r²SCAN+rVV10 predicts that cubic ZrOS(110)/orthorhombic LaInO3(100) has a W_sep of 1.95 J/m2, a minimum interfacial distance of 2.02 Å and an interface dipole potential of 1.29 eV. HSE06 hybrid DFT gives Cl4GeMn [C2/m] a largest sphere-integrated Mn moment magnitude of 4.51 μ_B. r2SCAN meta-GGA gives La3Rh6Sb2 [Im-3m] a formation energy of -0.81 eV/atom. r2SCAN meta-GGA gives Mg2NbPd8 [C2/m] a CIELAB lightness L* of 84, a CIELAB a* of -2, a b* of 0.00 and a C* (CIELAB color) of 2.